Calculated properties

1. GeSi3C6 (Cm): GFN1-xTB (tight binding) (remark: doubtful: it relaxed to a cell whose proportions differ from the given one's by over 8%) unit cell volume 210.2 Å³, number of formula units Z 2
2. pyrite-type PtAs2: MS2 conventional cell volume 211.4 Å³, number of atoms in the cell 12
3. ZrPtGe2 (Pmn21): PET-OMAD-S (machine-learned potential) unit cell volume 138.7 Å³, number of atoms in the cell 8
4. Cs3RbNa2BiAs (P3m1): GGA-PBEsol conventional cell volume 331.9 Å³, number of atoms in the cell 8
5. TiGeO4 (Cmmm): r²SCAN volume of the conventional unit cell (12 atoms) 119.1 Å³, volume per atom 9.927 Å³
6. CsScHf3Se8 (P-3m1): r2SCAN+rVV10 unit cell volume 440.3 Å³, number of atoms in the cell 13
7. CoPdTe4 (C2/m): r2SCAN+rVV10 unit cell volume (12 atoms) 282.8 Å³
8. RbK(OH)2 (P21): r2SCAN+rVV10 conventional cell volume (12 atoms) 171.4 Å³
9. Zn9Ni2Au (P4/mmm): MACE-MPA-0 (machine-learned potential) volume of the unit cell (Z = 1) 166.4 Å³
10. LuCo3Be2 (P6/mmm): r²SCAN conventional cell volume 72.72 Å³, number of atoms in the cell 6
11. Cu3VO3 (P-3): r2SCAN+U volume of the conventional unit cell 310.0 Å³, number of formula units Z 4
12. Pt2NiAl4 (R-3m): GGA-PBEsol unit cell volume (hexagonal axes, Z = 3) 309.0 Å³
13. KCuH3 (P63/mmc): rVV10 unit cell volume 128.0 Å³, number of atoms in the cell 10, volume per atom 12.80 Å³
14. IrNi2Sb6 (P-31m): SevenNet-l3i5 (machine-learned potential) (remark: doubtful: it relaxed to a cell whose proportions differ from the given one's by over 8%) volume of the conventional unit cell (Z = 1) 199.6 Å³, volume per atom 22.18 Å³
15. NaMgP (P4/nmm): r²SCAN unit-cell volume (Z = 2) 130.0 Å³, volume per atom 21.66 Å³
16. Sc2BiSe (P63/mmc): r²SCAN unit cell volume (8 atoms) 188.8 Å³, volume per atom 23.60 Å³
17. SrFe2SiO5 (P21/c): r2SCAN+U unit cell volume (Z = 8) 987.8 Å³, volume per atom 13.72 Å³
18. TaZnBi (I4/mmm): HISS+SOC cell volume V (Z = 4) 246.9 Å³, volume per atom 20.57 Å³
19. GeSi2N4 (Cc): GGA-PBE unit cell volume (Z = 4) 290.6 Å³
20. AsO2 (Pna21): r2SCAN+rVV10 unit cell volume (Z = 8) 250.6 Å³, volume per atom 10.44 Å³
21. Ca4PSe2Cl (I4/mmm): HSE unit cell volume 411.9 Å³, number of formula units Z 2
22. 1T-Ta2CS2 (P-3m1): r2SCAN+rVV10 conventional cell volume 80.10 Å³, number of atoms in the cell 5, volume per atom 16.02 Å³
23. EuNi2Bi2 (P4/nmm): PBE+U unit-cell volume (10 atoms) 228.4 Å³
24. BaMgCu2P2 (P-3m1): r²SCAN cell volume V (6 atoms) 112.1 Å³